First-principles data

[r2SCAN+rVV10] orthorhombic BaSrScAlPo₅ [Pnma, no. 62]: magnetic moment per formula unit = 0.00 μB
[DFT-PBEsol] cubic AgIr₂S₄ [Fd-3m, no. 227]: total spin moment = 0.00 μB per formula unit
[DFT (r2SCAN)] cubic CaTiO₃ [Pm-3m, no. 221]: net magnetic moment = 0.00 μB/formula unit
[r2SCAN+rVV10] rhombohedral Ge₃Ir₂Te₃ [R-3, no. 148]: net magnetic moment = 0.00 μB per formula unit
[r2SCAN+rVV10] orthorhombic VO₂F [P2₁2₁2₁, no. 19]: total spin moment per formula unit = 0.00 μB
[DFT (r2SCAN)] Cs3Al3Si20 [Pm-3n]: magnetic moment = 0.00 μB per formula unit
[DFT (r2SCAN)] Hf3CoGa3Ge2 [P-62m]: total magnetic moment = 1.45 μB/formula unit
[DFT-PBE] monoclinic Ba₂TiOF₆ [Cc, no. 9]: net magnetic moment = 0.00 μB per formula unit
[DFT (r2SCAN)] BaRuRhGe2 [I-4m2]: total spin moment per formula unit = 0.00 μB
[DFT-PBEsol] TaV3Mn4Co8 [Pm-3m] (remark: another spin order may be lower): net magnetic moment = 22.88 μB/formula unit
[DFT (r2SCAN)] trigonal Ca₄SnSb₃ [P3m1, no. 156]: net moment per formula unit = 0.00 μB
[DFT-PBEsol] In2RuAlO6 [R-3] (remark: another spin order may be lower): total spin moment = 1.00 μB per formula unit
[r2SCAN+SOC] RuCo3Ni2 [P3m1] (remark: another spin order may be lower): total magnetic moment = 7.06 μB per formula unit
[HSE06+D3] tetragonal (SF₃)(BF₄) [P-4, no. 81]: magnetic moment per formula unit = 0.00 μB
[DFT-PBE] tetragonal CoPt₆Si [P4/mmm, no. 123]: magnetic moment per formula unit = 0.00 μB
[r2SCAN0] Bi8CuAl7(BO3)16 [P1] (remark: the magnetic order is undecided): total magnetic moment per formula unit = 2.00 μB
[DFT-PBE] tetragonal Mn₂Zn₂N [I4/mmm, no. 139]: magnetic moment = 0.00 μB per formula unit
[mBEEF] C15 LaFe₂ [Fd-3m, no. 227]: net moment per formula unit = 4.06 μB
[DFT (r2SCAN)] trigonal Sr₃Nb₂CrO₉ [P-3m1, no. 164]: net moment per formula unit = 2.00 μB
[r2SCAN+U] tetragonal CrSi₂O₆ [P4₂/mnm, no. 136]: total spin moment per formula unit = 2.00 μB
[DFT (r2SCAN)] wurtz-stannite Cu₂MgSiS₄: total spin moment = 0.00 μB per formula unit
[r2SCAN+rVV10] tetragonal ThB₄ [P4/mbm, no. 127]: total spin moment = 0.00 μB/formula unit
[rev-vdW-DF2] rhombohedral Bi₃Te₄ [R-3m, no. 166]: magnetic moment = 0.00 μB per formula unit
[DFT-PBEsol] orthorhombic Nd₄AsTe₃ [Cmmm, no. 65] (remark: 4f moments left out): magnetic moment = 0.00 μB/formula unit
[r2SCAN+U] orthorhombic Li₂FeF₄ [Pbam, no. 55] (remark: the magnetic order is undecided): total spin moment = 4.00 μB/formula unit
[DFT (r2SCAN)] tetragonal NaAgO [I4/mmm, no. 139]: net magnetic moment = 0.00 μB per formula unit
[DFT (r2SCAN)] triclinic Co₂Ru₂Ir₅ [P-1, no. 2]: net moment = 0.00 μB/formula unit
[r2SCAN+rVV10] monoclinic MnSbTe₂I [C2/m, no. 12]: total spin moment per formula unit = 0.00 μB
[DFT (r2SCAN)] NiAgCu3 [R3m]: magnetic moment = 0.41 μB per formula unit
[r2SCAN+U] monoclinic Ga₄VO₈ [C2/m, no. 12] (remark: the magnetic order is undecided): net magnetic moment = 1.00 μB/formula unit
[DFT (r2SCAN)] Hf2ZrC2OF [R3m]: net magnetic moment = 0.00 μB per formula unit
[r2SCAN+rVV10] Ba2CrO3F [P4/nmm] (remark: other calculations of this phase find no net moment): total magnetic moment = 3.00 μB per formula unit